Computed values

1. manganese monosulfide (MnS) in P42/mnm: r²SCANh net moment per formula unit 0.00 μB
2. AcCo2Si2 in I4/mmm: r²SCAN (remark: the magnetic order is undecided) total magnetic moment 0.00 μB/formula unit
3. ZnPdV2O6 in C2/m: r²SCAN+U (remark: the magnetic order is undecided) net magnetic moment 2.0 μB per formula unit
4. TlTaSe2 in P-6m2: r²SCAN magnetic moment 0.00 μB/formula unit
5. Ti2VSiP5 in Pnma: r²SCAN+rVV10 magnetic moment 0.00 μB per formula unit
6. NiTcSb2O6 in R3: r²SCAN magnetic moment 0.00 μB per formula unit
7. Ba2MgGa3 in P6/mmm: r²SCAN magnetic moment 0.7 μB/formula unit
8. TbSnO3Cl in C2/m: r²SCAN (remark: 4f moments left out) magnetic moment per formula unit 0.00 μB
9. ZB indium(III) phosphide: r²SCAN+rVV10 total magnetic moment 0.00 μB per formula unit
10. Cu4MgNb2Te8 in I-4m2: r²SCAN magnetic moment 0.00 μB/formula unit
11. MnAgP in P-62m: r²SCAN (remark: not the ground state) total magnetic moment 4.81 μB/formula unit
12. MnFe2Cd in P4/mmm: HISS (remark: another spin order may be lower) total magnetic moment 10.23 μB/formula unit
13. Mg2Ir5GeB2 in P4/mbm: r²SCAN net moment per formula unit 0.00 μB
14. TiVW2O10 in Pmm2: GGA-PBEsol (remark: another spin order may be lower) total magnetic moment per formula unit 0.60 μB
15. Co2Cu2Ni in P1: optPBE-vdW (remark: another spin order may be lower) total spin moment per formula unit 3.56 μB
16. Mg32SnC15 in Im-3m: r²SCANh total spin moment per formula unit 0.00 μB
17. ScPd2Ge in Fm-3m: r²SCAN magnetic moment per formula unit 0.00 μB
18. BaVAs2O8 in C2/m: HSE (remark: other calculations of this phase find no net moment) net moment 1.00 μB/formula unit
19. Ag2MnGeS4 in I-4: HSE total spin moment 0.00 μB per formula unit
20. MgInMnCl6 in P312: r²SCAN (remark: another spin order may be lower) total magnetic moment 4.09 μB/formula unit
21. C16H24F4CuN2 in C2: optB86b-vdW+U (remark: another spin order may be lower) magnetic moment 1.00 μB per formula unit
22. IrCo6Pt5 in Cmmm: N12 (remark: another spin order may be lower) total magnetic moment per formula unit 13.05 μB
23. InV3O9 in C2/c: HSE magnetic moment per formula unit 0.00 μB
24. Ca2Mn3O8 in C2/m: r²SCAN+U (remark: the magnetic order is undecided) magnetic moment 9.00 μB/formula unit
25. L12 Ni3Pt in Pm-3m: WC magnetic moment per formula unit 2.32 μB
26. MgFeO2 in P4/mmm: GGA-PBEsol (remark: another spin order may be lower) magnetic moment 4.00 μB per formula unit
27. PdGe2 in Pa-3: GGA-PBE net moment per formula unit 0.00 μB
28. SrCuHg2F8 in P-1: r²SCAN+U magnetic moment per formula unit 1.00 μB
29. MgIn6As4Se4 in P-42m: r²SCAN+rVV10 net moment per formula unit 0.00 μB
30. Li7Ta11N16 in P2/m: r²SCAN total magnetic moment per formula unit 0.00 μB
31. CaBi2SiO6 in P21/c: r²SCAN+rVV10 total magnetic moment 0.00 μB per formula unit
32. RuInF6 in R-3m: WC (remark: not the ground state) total magnetic moment per formula unit 2.92 μB